{"compound": "V2Bi3ScO9", "space_group": "C2/m, No. 12", "method": "PBEsol+DMFT", "Sommerfeld parameter γ [mJ/(mol K²)]": 59.15}
{"compound": "RhCoHfMg", "space_group": "F-43m, No. 216", "method": "r2SCAN", "energy above the convex hull [meV per atom]": 71, "E_coh per atom [eV per atom]": 5.06, "N(EF) [per eV per atom]": 0.37, "unrenormalised electronic heat capacity coefficient [mJ/(mol K²)]": 3.44, "D_calc [g/cm3]": 9.89, "DFT+SOC formation energy [eV per atom]": -0.503}
{"compound": "Al2Au3Ag3", "space_group": "P-62m, No. 189", "method": "r2SCAN", "energy above the convex hull [meV per atom]": 6, "E_coh per atom [eV per atom]": 3.49, "N(EF) [per eV per atom]": 0.23, "unrenormalised electronic heat capacity coefficient [mJ/(mol K²)]": 4.40, "D_calc [g/cm3]": 11.91, "DFT+SOC formation energy [eV per atom]": -0.242}
{"compound": "beta-BiAsO4", "experimental value": "BiAsO4 (phase not stated): heat capacity 121.12 J/(mol K) (298.15 K)", "method": "r2SCAN, harmonic, at constant volume", "harmonic phonon specific heat Cph at 298 K using the r2SCAN functional [J/(mol K)]": 113.4}
{"compound": "MoBiO4", "space_group": "Cmcm, No. 63", "method": "r2SCAN", "energy above the convex hull [meV per atom]": 8, "E_coh per atom [eV per atom]": 5.04, "N(EF) [per eV per atom]": 0.19, "unrenormalised electronic heat capacity coefficient [mJ/(mol K²)]": 2.76, "D_calc [g/cm3]": 7.54, "DFT+SOC formation energy [eV per atom]": -1.751}
{"compound": "Zn2NF", "space_group": "Pna2_1, No. 33", "method": "r2SCAN", "vibrational contribution to the entropy at 50 K [J/(mol K)]": 14.0, "vibrational contribution to the entropy at 100 K [J/(mol K)]": 39.2, "vibrational contribution to the entropy at 200 K [J/(mol K)]": 80.4, "vibrational contribution to the entropy at 298 K [J/(mol K)]": 110.8, "vibrational contribution to the entropy at 600 K [J/(mol K)]": 172.4, "vibrational contribution to the entropy at 1000 K [J/(mol K)]": 221.6}
{"compound": "Ag3MgSr2As4", "space_group": "P-4m2, No. 115", "method": "r2SCAN", "energy above the convex hull [meV per atom]": 82, "E_coh per atom [eV per atom]": 3.17, "N(EF) [per eV per atom]": 0.13, "unrenormalised electronic heat capacity coefficient [mJ/(mol K²)]": 3.1, "D_calc [g/cm3]": 6.05}
{"compound": "Y2Pd6Si", "space_group": "Fm-3m", "method": "r2SCAN", "energy above the convex hull [meV per atom]": 51, "E_coh per atom [eV per atom]": 5.06, "N(EF) [per eV per atom]": 0.37, "unrenormalised electronic heat capacity coefficient [mJ/(mol K²)]": 7.83, "D_calc [g/cm3]": 8.85}
{"compound": "In9Ni4Dy11", "space_group": "Cmmm, No. 65", "method": "r2SCAN", "energy above the convex hull [meV per atom]": 0.0, "N(EF) [per eV per atom]": 0.50, "unrenormalised electronic heat capacity coefficient [mJ/(mol K²)]": 28.1, "D_calc [g/cm3]": 9.07}
{"compound": "UCoCsSe3", "space_group": "P2_1/m, No. 11", "method": "r2SCAN+rVV10", "energy above the convex hull [meV per atom]": 9, "E_coh per atom [eV per atom]": 4.55, "N(EF) [per eV per atom]": 0.36, "unrenormalised electronic heat capacity coefficient [mJ/(mol K²)]": 5.10, "D_calc [g/cm3]": 6.05, "DFT+SOC formation energy [eV per atom]": -1.233}
{"compound": "Zr2NbSn", "space_group": "P4/mmm", "method": "r2SCAN", "energy above the convex hull [meV per atom]": 90, "E_coh per atom [eV per atom]": 5.60, "N(EF) [per eV per atom]": 0.65, "unrenormalised electronic heat capacity coefficient [mJ/(mol K²)]": 6.12, "D_calc [g/cm3]": 7.72, "DFT+SOC formation energy [eV per atom]": -0.333}
{"compound": "BaY2ZnO5", "space_group": "Pnma", "method": "r2SCAN", "vibrational contribution to the entropy at 50 K [J/(mol K)]": 15.3, "vibrational contribution to the entropy at 100 K [J/(mol K)]": 55.8, "vibrational contribution to the entropy at 200 K [J/(mol K)]": 142.2, "vibrational contribution to the entropy at 298 K [J/(mol K)]": 211.5, "vibrational contribution to the entropy at 600 K [J/(mol K)]": 354.6, "vibrational contribution to the entropy at 1000 K [J/(mol K)]": 465.3}
{"compound": "C7H2NBr2Cl", "space_group": "P2_1/m, No. 11", "method": "r2SCAN+rVV10", "vibrational contribution to the entropy at 50 K [J/(mol K)]": 39, "vibrational contribution to the entropy at 100 K [J/(mol K)]": 88, "vibrational contribution to the entropy at 200 K [J/(mol K)]": 166, "vibrational contribution to the entropy at 298 K [J/(mol K)]": 228, "vibrational contribution to the entropy at 600 K [J/(mol K)]": 373, "vibrational contribution to the entropy at 1000 K [J/(mol K)]": 506}
{"compound": "D022 Pd3Ta", "space_group": "I4/mmm, No. 139", "method": "PBEsol+DMFT", "Sommerfeld parameter γ [mJ/(mol K²)]": 3.224}
{"compound": "amorphous Si67B21H12 at 2.285 g/cm³", "method": "r2SCAN+rVV10", "remark": "a learned potential made the glass", "S_vib at T = 300 K [k_B per atom]": 1.98, "zero-point energy per atom [meV per atom]": 90.6}
{"compound": "Sr2Au7Zn", "space_group": "P-4m2", "method": "r2SCAN", "energy above the convex hull [meV per atom]": 77, "E_coh per atom [eV per atom]": 3.40, "N(EF) [per eV per atom]": 0.48, "unrenormalised electronic heat capacity coefficient [mJ/(mol K²)]": 11.3, "D_calc [g/cm3]": 12.09, "DFT+SOC formation energy [eV per atom]": -0.499}
{"compound": "Ru4Ba2Ge3As", "space_group": "Amm2, No. 38", "method": "r2SCAN", "energy above the convex hull [meV per atom]": 19, "E_coh per atom [eV per atom]": 4.96, "N(EF) [per eV per atom]": 0.52, "unrenormalised electronic heat capacity coefficient [mJ/(mol K²)]": 12.3, "D_calc [g/cm3]": 7.61}
{"compound": "PdRh3Ca2As4", "space_group": "P-4m2, No. 115", "method": "r2SCAN", "energy above the convex hull [meV per atom]": 63, "E_coh per atom [eV per atom]": 4.42, "N(EF) [per eV per atom]": 0.58, "unrenormalised electronic heat capacity coefficient [mJ/(mol K²)]": 13.6, "D_calc [g/cm3]": 7.23}
{"compound": "In8Ba", "space_group": "I4/mmm, No. 139", "method": "r2SCAN", "energy above the convex hull [meV per atom]": 88, "E_coh per atom [eV per atom]": 2.56, "N(EF) [per eV per atom]": 0.42, "unrenormalised electronic heat capacity coefficient [mJ/(mol K²)]": 8.82, "D_calc [g/cm3]": 6.81}
{"compound": "La3Zn2Si2", "space_group": "Immm", "method": "r2SCAN", "energy above the convex hull [meV per atom]": 0.0, "E_coh per atom [eV per atom]": 4.10, "N(EF) [per eV per atom]": 0.41, "unrenormalised electronic heat capacity coefficient [mJ/(mol K²)]": 6.72, "D_calc [g/cm3]": 5.73}
{"compound": "Y4InSnO", "space_group": "Cmcm", "method": "r2SCAN", "energy above the convex hull [meV per atom]": 76, "E_coh per atom [eV per atom]": 4.96, "N(EF) [per eV per atom]": 0.61, "unrenormalised electronic heat capacity coefficient [mJ/(mol K²)]": 10.01, "D_calc [g/cm3]": 5.71, "DFT+SOC formation energy [eV per atom]": -1.389}
{"compound": "Al9Rh2Ca", "space_group": "P6/mmm, No. 191", "method": "r2SCAN", "energy above the convex hull [meV per atom]": 58, "E_coh per atom [eV per atom]": 4.32, "N(EF) [per eV per atom]": 0.13, "unrenormalised electronic heat capacity coefficient [mJ/(mol K²)]": 3.7, "D_calc [g/cm3]": 3.68}
{"compound": "Ir4RhLa2B4", "space_group": "Fmmm, No. 69", "method": "r2SCAN", "energy above the convex hull [meV per atom]": 18, "E_coh per atom [eV per atom]": 6.84, "N(EF) [per eV per atom]": 0.28, "unrenormalised electronic heat capacity coefficient [mJ/(mol K²)]": 7.4, "D_calc [g/cm3]": 12.45, "DFT+SOC formation energy [eV per atom]": -0.780}
{"compound": "RuBaOF4", "space_group": "Pbcm, No. 57", "method": "r2SCAN", "vibrational contribution to the entropy at 50 K [J/(mol K)]": 18.9, "vibrational contribution to the entropy at 100 K [J/(mol K)]": 56.7, "vibrational contribution to the entropy at 200 K [J/(mol K)]": 126.7, "vibrational contribution to the entropy at 298 K [J/(mol K)]": 181.3, "vibrational contribution to the entropy at 600 K [J/(mol K)]": 291.2, "vibrational contribution to the entropy at 1000 K [J/(mol K)]": 378.0}
{"compound": "Al2AsSb", "space_group": "R3m, No. 160", "method": "PET-OMAD-S (machine-learned potential)", "lowest zone-centre optic mode frequency (negative when imaginary) [cm⁻¹]": 58.94, "αV/3 (300 K) [10⁻⁶/K]": 3.758, "α⊥c(300 K) [10⁻⁶/K]": 4.222, "CTE ∥ c at 300 K [10⁻⁶/K]": 2.831, "average Grüneisen parameter at 300 K": 0.443, "Cp(300 K) [J/(mol K)]": 90.24}
{"compound": "amorphous Co-Nb (16 at.% Nb, balance Co)", "method": "r2SCAN", "remark": "a learned potential made the glass; some cells are partly ordered", "S_vib at T = 300 K [k_B per atom]": 3.73, "zero-point energy per atom [meV per atom]": 34.6}
{"compound": "Ga3RhTi", "space_group": "Pm-3m, No. 221", "method": "r2SCAN", "energy above the convex hull [meV per atom]": 68, "E_coh per atom [eV per atom]": 4.27, "N(EF) [per eV per atom]": 0.56, "unrenormalised electronic heat capacity coefficient [mJ/(mol K²)]": 6.60, "D_calc [g/cm3]": 7.88}
{"compound": "In2ZnY3", "space_group": "P-3m1, No. 164", "method": "r2SCAN", "energy above the convex hull [meV per atom]": 39, "E_coh per atom [eV per atom]": 3.64, "N(EF) [per eV per atom]": 0.60, "unrenormalised electronic heat capacity coefficient [mJ/(mol K²)]": 8.52, "D_calc [g/cm3]": 6.15}
{"compound": "CoRuSe4", "space_group": "P21/c", "method": "r2SCAN", "energy above the convex hull [meV per atom]": 22, "E_coh per atom [eV per atom]": 3.93, "N(EF) [per eV per atom]": 0.25, "unrenormalised electronic heat capacity coefficient [mJ/(mol K²)]": 3.60, "D_calc [g/cm3]": 7.54}
{"compound": "MnNi4Rh", "space_group": "C2/m", "method": "r2SCAN", "energy above the convex hull [meV per atom]": 45, "E_coh per atom [eV per atom]": 4.64, "N(EF) [per eV per atom]": 0.73, "unrenormalised electronic heat capacity coefficient [mJ/(mol K²)]": 10.32, "D_calc [g/cm3]": 9.29}
{"compound": "Bi3La8AsTe4", "space_group": "R-3m, No. 166", "method": "r2SCAN+rVV10", "energy above the convex hull [meV per atom]": 16, "E_coh per atom [eV per atom]": 5.07, "N(EF) [per eV per atom]": 0.47, "unrenormalised electronic heat capacity coefficient [mJ/(mol K²)]": 17.6, "D_calc [g/cm3]": 7.05, "DFT+SOC formation energy [eV per atom]": -1.651}
{"compound": "AlCu2Ag", "space_group": "P-6m2, No. 187", "method": "r2SCAN", "standard entropy at 298.15 K [J/(mol K)]": 137.24}